First-principles data

CaMg₅As₄(101̄0) (space group P3̄m1), outermost layer a half-occupied layer of CaMg, subsurface Mg₂As₂ by r2SCAN meta-GGA => surface LUMO depth below the bulk conduction band minimum 0.24 eV, scalar surface stress ½ Tr f (positive if tensile) -0.8 N/m
MgO (magnesium monoxide) (space group Fm3̄m), (100) surface plane, outermost layer MgO, subsurface MgO by r2SCAN meta-GGA => surface LUMO depth below the bulk conduction band minimum 1.35 eV, scalar surface stress ½ Tr f (positive if tensile) 3.5 N/m
Gd₂Zn(SO₄)₂(TeO₃)₂(001) (space group P1̄), outermost layer Gd, subsurface O by r2SCAN meta-GGA => surface LUMO depth below the bulk conduction band minimum 0.22 eV, scalar surface stress ½ Tr f (positive if tensile) 0.7 N/m
CeHf₇O₁₆(100) (space group P1̄), outermost layer O, subsurface O and 2 O by r2SCAN meta-GGA => surface LUMO depth below the bulk conduction band minimum 0.35 eV, scalar surface stress ½ Tr f (positive if tensile) 0.2 N/m